When Sn incorporated on the Ga sublattice (SnGa) (site 2 of 2) in Ga₃BP₄ (P4̄m2) (1 out of 12) is calculated with mTASK (remark: doubtful: the moment doesn't fit the electron count, so bands are partly filled on this k-mesh), the cell spin magnetic moment is 0.556 μ_B and the largest local magnetic moment (spin contribution) is 0.073 μ_B.
We ran PBEsol on Bi substituting for Ca in orthorhombic CaVO3 (Pnma) (1 in 8) (remark: doubtful: the cells may be in different spin or electronic states, so their differences needn't come from the stated change) and found that its cell spin magnetic moment is 0.008 μ_B.